Calculations on ScRh2IrB in P4/mmm with DFT-r2SCAN yield a density of states at the Fermi energy including spin-orbit interaction of 0.60 per eV per atom and a spin-orbit-corrected cohesive energy E_coh of 6.19 eV atom⁻¹.
Calculations on a Zn vacancy in Cd2MgTe4Zn in I-4 (defect formation energy minimized over growth conditions) with r2SCAN+rVV10 with HSE06 band edges (remark: further charges may be stable) yield a ΔH_f (E_F = E_VBM + E_g/2) of 1.08 eV.
Calculations on the (100) surface plane of GeIrSe in P2_1 (film 11.2 angstroms in thickness) with HSE12s (remark: doubtful: it includes the strain energy of another functional's geometry) yield a specific surface energy of 0.99 J/m².
With derived from HSE06 and from r2SCAN's bands fitted to HSE06's (with spin-orbit coupling), we obtain for perovskite BaO3Sn a calculated E_g (with SOC) of 2.51 eV. Measurements on it find a band gap of 2.99 eV (cubic perovskite, single crystal, 298 K, indirect, melt-grown, undoped, optical absorption).
Calculations on Ag2PbSSe in I4cm with r2SCAN+rVV10 yield an energy separation between the two highest valence bands of 0.00 eV.
Calculations on Ge2STe3Y6 in C2/m with r2SCAN+rVV10 yield an occupation n_5s per Te atom of 1.6, an E_F-referenced center of mass of the occupied Te 5s partial DOS of -12.38 eV, an occupation n_5p per Te atom of 4.6, an E_F-referenced center of mass of the occupied Te 5p partial DOS of -4.01 eV, an occupation n_3p per S atom of 4.7 and an E_F-referenced center of mass of the occupied S 3p partial DOS of -5.25 eV.
Calculations on Li3NaSe4Zr in P-43m with DFT-r2SCAN yield a static ε_r of 6.0.
Calculations on AgCu2AsTe4 in I-42m (+1.6% biaxial strain in the (001) plane) with DFT-r2SCAN yield a lowest zone-center optical phonon frequency (negative if imaginary) of 34.59 1/cm.
Calculations on Zr3Ni2RuGa3 in P-62m with DFT-r2SCAN yield an interband ε_2 at 0.5 eV of 43, an interband ε_2 at 0.75 eV of 38, an interband ε_2 at 1 eV of 24, an interband ε_2 at 1.25 eV of 14, an interband ε_2 at 1.5 eV of 21 and an interband ε_2 at 2 eV of 20.
With DFT-r2SCAN, we obtain for CoLaRu in Imma a colour parameter L* of 80, an a* coordinate in CIELAB color space of 2, a b* (CIELAB color) of 1 and a CIELAB chroma C* of 3.
With DFT-r2SCAN, we obtain for CrO9Sr3Ta2 in P-3m1 a Curie point of 419 K, a mean-field estimate of the ordering temperature of 511 K, a Curie–Weiss temperature of 511 K and a spin-wave bandwidth of 191 meV.
With DFT-r2SCAN, we obtain for Al3Au8Zn2 in Cmmm a mean Au Bader volume of 23.3 Å^3, a mean Zn Bader volume of 11.7 Å^3 and a mean Al Bader volume of 6.2 Å^3.
Calculations on the TiSb2(112) [I4/mcm]/ZnPtF6(01-12) [R-3] interface with r2SCAN+rVV10 with HSE06 band edges (remark: this method failed a lab check: a barrier's change between two metals on one substrate) yield an n-SBH of 0.616 eV and a p-SBH of 3.65 eV.
Calculations on F3GeHg in P-1 with r2SCAN+rVV10 yield an energy above hull (E_hull) of 58 meV per atom, an atomization energy per atom of 3.42 eV atom⁻¹, a ρ_calc of 5.89 g/cm3 and an energy of formation including the spin-orbit interaction of -1.926 eV atom⁻¹.
Calculations on EuO9Si3Sn in P-6c2 with DFT-r2SCAN yield a size of the spin moment per europium atom with spin-orbit interaction included of 6.79 μB and a net μ_spin (SOC) of 6.97 μB per formula unit.
Calculations on Mo5Ta6Zn in Immm with DFT-r2SCAN yield an interband ε_2 at 0.5 eV of 98, an interband ε_2 at 0.75 eV of 74, an interband ε_2 at 1 eV of 52, an interband ε_2 at 1.25 eV of 41, an interband ε_2 at 1.5 eV of 34 and an interband ε_2 at 2 eV of 27.
With r2SCAN+rVV10, we obtain for AsHgS2 in C2 a valence-band density-of-states effective mass of 1.1 m_0, an effective DOS N_v (T = 300 K) of 2.8e+19 per cm³ and an energy separation between the two highest valence bands of 0.64 eV.
With r2SCAN+rVV10 with HSE06 band edges, we obtain for a H interstitial defect in BeCdTe2 in I-42d a transition level ε(+/−) measured from the VBM of 0.92 eV and a transition level ε(+/−) measured down from the CBM of 1.81 eV.
With DFT-r2SCAN, we obtain for CW2 in Pnnm a mean net atomic charge of W from Bader analysis of 0.87 e and a mean net atomic charge of C from Bader analysis of -1.75 e.
Calculations on Nb incorporated on the W sublattice in O4VW in P-42_1m (25% Nb doping) with DFT-HSE06 (remark: doubtful: the cells may be in different spin or electronic states, so their differences needn't come from the stated change) yield a total spin magnetic moment of the cell of 11 μB.
With SevenNet-0 (machine-learned potential), we obtain for the (110) surface plane of AuCaLaPd in F-43m (film 5.1 angstroms in thickness) a specific surface energy of 0.40 J/m².
With r2SCAN+rVV10, we obtain for MgS4Sb2 in C2/m (calculated at 300 K) a median phonon mean free path for heat conduction of 25 nm, a κ-weighted median phonon speed of 2.2 km/s and a median lifetime of heat-carrying phonons of 11 ps.
Calculations on C9H14N4O in P-1 with r2SCAN+rVV10 yield an energy above hull (E_hull) of 208 meV per atom, an atomization energy per atom of 4.55 eV atom⁻¹ and a ρ_calc of 1.45 g/cm3.
Calculations on Mg3ZnO4 in C2/m (-0.75% biaxial strain in the (100) plane) with DFT-PBEsol yield a lowest zone-center optical phonon frequency (negative if imaginary) of 155.5 1/cm, a mean κ_lat (T = 300 K) of 15.19 W/m·K and a lattice thermal conductivity (κ_xx + κ_yy + κ_zz)/3 at 300 K with one isotope per element of 15.83 W/m·K.